Simulation summary

r2SCAN+rVV10 run on monoclinic Bi2OF4 [C2/c, No. 15] finished: constant-volume heat capacity (Cv, 50 K) = 39.9 J/(mol K), constant-volume heat capacity (Cv, 100 K) = 86.8 J/(mol K), constant-volume heat capacity (Cv, 200 K) = 135.8 J/(mol K), constant-volume heat capacity (Cv, 298 K) = 154.0 J/(mol K), constant-volume heat capacity (Cv, 600 K) = 168.7 J/(mol K), constant-volume heat capacity (Cv, 1000 K) = 172.2 J/(mol K)
r²SCAN run on orthorhombic zinc tantalum oxide (ZnTa2O6) [Imm2, No. 44] finished: constant-volume heat capacity (Cv, 50 K) = 28.8 J/(mol K), constant-volume heat capacity (Cv, 100 K) = 73.8 J/(mol K), constant-volume heat capacity (Cv, 200 K) = 138.6 J/(mol K), constant-volume heat capacity (Cv, 298 K) = 171.9 J/(mol K), constant-volume heat capacity (Cv, 600 K) = 207.9 J/(mol K), constant-volume heat capacity (Cv, 1000 K) = 217.8 J/(mol K)
r²SCAN run on orthorhombic SmNiGa2 intermetallic [Cmmm, No. 65] finished: constant-volume heat capacity (Cv, 50 K) = 34.8 J/(mol K), constant-volume heat capacity (Cv, 100 K) = 68.8 J/(mol K), constant-volume heat capacity (Cv, 200 K) = 89.6 J/(mol K), constant-volume heat capacity (Cv, 298 K) = 94.8 J/(mol K), constant-volume heat capacity (Cv, 600 K) = 98.4 J/(mol K), constant-volume heat capacity (Cv, 1000 K) = 99.2 J/(mol K)
r²SCAN run on hexagonal yttrium nitride (YN) [P63/mmc, No. 194] finished: constant-volume heat capacity (Cv, 50 K) = 5.4 J/(mol K), constant-volume heat capacity (Cv, 100 K) = 17.0 J/(mol K), constant-volume heat capacity (Cv, 200 K) = 33.2 J/(mol K), constant-volume heat capacity (Cv, 298 K) = 40.6 J/(mol K), constant-volume heat capacity (Cv, 600 K) = 47.2 J/(mol K), constant-volume heat capacity (Cv, 1000 K) = 48.8 J/(mol K); vs measured: YN (Fm-3m): heat capacity = 39.3 J/(mol K) (298 K)
r²SCAN run on orthorhombic barium ruthenium oxide (Ba4Ru3O10) [Cmce, No. 64] finished: constant-volume heat capacity (Cv, 50 K) = 83 J/(mol K), constant-volume heat capacity (Cv, 100 K) = 177 J/(mol K), constant-volume heat capacity (Cv, 200 K) = 292 J/(mol K), constant-volume heat capacity (Cv, 298 K) = 348 J/(mol K), constant-volume heat capacity (Cv, 600 K) = 401 J/(mol K), constant-volume heat capacity (Cv, 1000 K) = 416 J/(mol K)
r²SCAN run on BaTe3O7 [P21/c] finished: constant-volume heat capacity (Cv, 50 K) = 60 J/(mol K), constant-volume heat capacity (Cv, 100 K) = 116 J/(mol K), constant-volume heat capacity (Cv, 200 K) = 183 J/(mol K), constant-volume heat capacity (Cv, 298 K) = 219 J/(mol K), constant-volume heat capacity (Cv, 600 K) = 256 J/(mol K), constant-volume heat capacity (Cv, 1000 K) = 267 J/(mol K)
r²SCAN run on tetragonal hafnium zirconium oxide (Hf3ZrO8) [I-42m, No. 121] finished: constant-volume heat capacity (Cv, 50 K) = 42 J/(mol K), constant-volume heat capacity (Cv, 100 K) = 98 J/(mol K), constant-volume heat capacity (Cv, 200 K) = 180 J/(mol K), constant-volume heat capacity (Cv, 298 K) = 227 J/(mol K), constant-volume heat capacity (Cv, 600 K) = 276 J/(mol K), constant-volume heat capacity (Cv, 1000 K) = 290 J/(mol K)
r²SCAN run on orthorhombic BaB2S6 [Cmce, No. 64] finished: constant-volume heat capacity (Cv, 50 K) = 45.9 J/(mol K), constant-volume heat capacity (Cv, 100 K) = 91.8 J/(mol K), constant-volume heat capacity (Cv, 200 K) = 146.7 J/(mol K), constant-volume heat capacity (Cv, 298 K) = 177.3 J/(mol K), constant-volume heat capacity (Cv, 600 K) = 209.7 J/(mol K), constant-volume heat capacity (Cv, 1000 K) = 218.7 J/(mol K)
r²SCAN run on orthorhombic Gd2GeB2O8 [Pbcn, No. 60] finished: constant-volume heat capacity (Cv, 50 K) = 31 J/(mol K), constant-volume heat capacity (Cv, 100 K) = 79 J/(mol K), constant-volume heat capacity (Cv, 200 K) = 156 J/(mol K), constant-volume heat capacity (Cv, 298 K) = 208 J/(mol K), constant-volume heat capacity (Cv, 600 K) = 281 J/(mol K), constant-volume heat capacity (Cv, 1000 K) = 307 J/(mol K)
r²SCAN run on trigonal barium titanium iridium oxide (BaTiIrO6) [P312, No. 149] finished: constant-volume heat capacity (Cv, 50 K) = 38.7 J/(mol K), constant-volume heat capacity (Cv, 100 K) = 79.2 J/(mol K), constant-volume heat capacity (Cv, 200 K) = 138.6 J/(mol K), constant-volume heat capacity (Cv, 298 K) = 172.8 J/(mol K), constant-volume heat capacity (Cv, 600 K) = 208.8 J/(mol K), constant-volume heat capacity (Cv, 1000 K) = 218.7 J/(mol K)
r²SCAN run on orthorhombic copper indium fluoride (Cu2InF6) [Pnnm, No. 58] finished: constant-volume heat capacity (Cv, 50 K) = 53.1 J/(mol K), constant-volume heat capacity (Cv, 100 K) = 112.5 J/(mol K), constant-volume heat capacity (Cv, 200 K) = 174.6 J/(mol K), constant-volume heat capacity (Cv, 298 K) = 198.0 J/(mol K), constant-volume heat capacity (Cv, 600 K) = 216.9 J/(mol K), constant-volume heat capacity (Cv, 1000 K) = 221.4 J/(mol K)
r²SCAN run on tetragonal strontium calcium fluoride (Sr4CaF10) [I4/m, No. 87] finished: constant-volume heat capacity (Cv, 50 K) = 56 J/(mol K), constant-volume heat capacity (Cv, 100 K) = 177 J/(mol K), constant-volume heat capacity (Cv, 200 K) = 298 J/(mol K), constant-volume heat capacity (Cv, 298 K) = 336 J/(mol K), constant-volume heat capacity (Cv, 600 K) = 364 J/(mol K), constant-volume heat capacity (Cv, 1000 K) = 370 J/(mol K)